[r2SCAN meta-GGA] monoclinic BaMnSi2S6 (C2/c, No. 15): rms displacement along one axis at 298 K (Ba) = 0.129 Å, rms displacement along one axis at 298 K (Mn) = 0.127 Å, rms displacement along one axis at 298 K (Si) = 0.090 Å, rms displacement along one axis at 298 K (S) = 0.106 Å
[r2SCAN+rVV10] I4/mmm Pt2Si(112) on P63/m Si3N4(10-10), fit 2 (remark: this method failed a lab check: work of separation): work of separation = 2.10 J/m²
[DFT-LDA] rhombohedral Ga4N3P (R3m, No. 160), neutral Ga vacancy (V_{Ga}) (site 2 of 4), 32-atom cell: density of states within about 0.4 eV of the Fermi level = 0.202 states/eV per atom
[HSE06 hybrid DFT] orthorhombic YRhGa (Pnma, No. 62) (remark: doubtful: it includes the strain energy of another functional's geometry): formation energy = -1.05 eV/atom